formula & space group & method & lowest q = 0 optical phonon frequency ν_opt (minus sign if imaginary) [cm-1] \\
\hline
MgSc2HfO6 & P-6m2 & SevenNet-l3i5 (machine-learned potential) & -47.27 \\